First-principles data

Task: estimate the r2SCAN result for the 193Ir nuclear gamma resonance (NGR) spectrum of tetragonal CoNiIr2 [I-4m2].
Answer: site-averaged isomer shift δ_IS (rel. to Ir metal) 0.75 mm/s